Calculated properties

| crystal | space group | method | remark | heat of formation [eV/atom] |
|---|---|---|---|---|
| Mg5MoRh6 | Immm, #71 | r²SCAN | - | -0.48 |
| Cs2BeO2 | P2_1/c, #14 | r²SCAN | - | -1.96 |
| CaCuFeGe2 | I-4m2, #119 | AM05 | not the ground state; doubtful: it includes the strain energy of another functional's geometry | -0.30 |
| delafossite CuInO2 | R-3m | r²SCAN | - | -1.33 |
| In5SnSb3Te | P1, #1 | HSEsol | - | -0.19 |
| Co2PdTe6 | P-31m, #162 | r2SCAN+rVV10 | - | -0.24 |
| Ca2LaP2 | R-3m, #166 | r2SCAN+D3(BJ) | - | -1.32 |
| La4Au3Sb8 | P-4m2 | r2SCAN+rVV10 | - | -0.91 |
| Sr2Pd3Sb4 | P-4m2, #115 | PET-OMat-S (machine-learned potential) | - | -0.72 |
| Ca2SrBr6 | P-62m, #189 | GGA-PBEsol | - | -2.16 |
| TaW3Se5Te3 | P3m1, #156 | GGA-PBEsol | doubtful: it includes the strain energy of another functional's geometry | -0.18 |
| UCoSiC | P4/nmm, #129 | r²SCAN | - | -0.46 |
| InGa2 | I4/mmm, #139 | WC | doubtful: it includes the strain energy of another functional's geometry | 0.02 |
| Hf2SnS3Se3 | R3, #146 | rVV10 | - | -1.08 |
| Pd3Ag3Au2 | Immm, #71 | r²SCAN | - | -0.10 |
| Na3SbTe4 | Cmmm | WC | doubtful: it includes the strain energy of another functional's geometry | -0.49 |